Calculated properties

SmOCl in P4/nmm, No. 129
functional: r²SCAN
percent change of axes for 1 percent of volume (a): 0.22
percent change of axes for 1 percent of volume (c): 0.56

Ba2CaWO6 in I4/m
functional: r²SCAN
percent change of axes for 1 percent of volume (a): 0.34
percent change of axes for 1 percent of volume (c): 0.31

La<sub>2</sub>O in P4/mmm, No. 123
functional: r²SCAN
percent change of axes for 1 percent of volume (a): 0.37
percent change of axes for 1 percent of volume (c): 0.26

RbSnIO<sub>6</sub> in P6<sub>3</sub>22, No. 182
functional: r²SCAN
percent change of axes for 1 percent of volume (a): 0.11
percent change of axes for 1 percent of volume (c): 0.78